AgPdMg₂ (P4/mmm, #123) was studied in SCAN+rVV10, where its cell volume equals 65.29 Å³ and its number of formula units Z equals 1. Zn₂CdBeS₄ (R3m, #160) was studied in r2SCAN, where its cell volume (hexagonal axes) equals 470.5 Å³ and its number of atoms in the cell equals 24. Tm2Ge2O7 (Fd-3m) was studied in r2SCAN, where its cell volume equals 949.5 Å³ and its number of formula units Z equals 8. Sc₆Zr₂C₆NH (Fm-3m, #225) was studied in PBEsol, where its cell volume (64 atoms) equals 786.6 Å³. Within r2SCAN, Mn₂NiCuBa₂N₃ (Immm, #71) is found to have a cell volume (18 atoms) of 299.0 Å³. Within r²SCAN+rVV10, In₂BiO₂F₅ (Cmc2₁, #36) is found to have a cell volume (40 atoms) of 516.4 Å³. HgMg₂Se₂Te (Cmc2₁, #36) was studied in PBEsol, where its cell volume equals 696.5 Å³ and its number of atoms in the cell equals 24. PtRuGeSi (P2₁, #4) was studied in PBEsol, where its cell volume (Z = 2) equals 119.5 Å³ and its volume per atom equals 14.94 Å³.